Simulation summary

Crystal, Space group, System, lab value, Method, Result
KCa4B3O9, "Ama2, no. 40", Ca_{K}, -, r2SCAN with HSE06 band edges, unpaired electron number in the q = +1 state 0.00; unpaired electron number in the q = 0 state 1
spinel MgY2S4, -, -, "MgY2S4 (α, Yb3S4 type, Pnma): density = 3.62 g/cm³ (low-temperature modification, direct density measurement)", r2SCAN, ΔE_hull 11 meV per atom; cohesive energy of the solid 5.30 eV atom⁻¹; volumetric mass density 3.17 g/cm3